Computed values

Q: What does DFT (r2SCAN) give for trigonal CaNpO6Zr (P-31c)?
A: The net moment is 1.00 μB/formula unit.

Q: What does DFT (r2SCAN) give for orthorhombic CaCdHf2O6 (Pmc21)?
A: The total moment μ_tot is 0.00 μB per formula unit.

Q: What does DFT (r2SCAN) give for CdBe3Te4 (I-42m)?
A: The total magnetic moment is 0.00 μB/formula unit.

Q: What does r2SCAN+U give for MgFeVMo3O14 (P21)?
A: The net magnetic moment is 0.00 μB per formula unit.

Task: estimate the r2SCAN+U result for monoclinic Na3Cu(NO3)(P2O7)·3H2O (P21/m).
Answer: total magnetic moment per formula unit 0.00 μB

Q: What does DFT (r2SCAN) give for K2BaPuO4 (P2/m)?
A: The magnetic moment is 0.00 μB/formula unit.

Task: estimate the hybrid DFT (HSE06) result for orthorhombic H2MoSr2 (Fmmm) (remark: another spin order may be lower).
Answer: magnetic moment 4.61 μB per formula unit

Task: estimate the DFT (r2SCAN) result for cubic Co6SbSc12 (Im-3) (remark: the magnetic order is undecided).
Answer: magnetic moment 0.97 μB/formula unit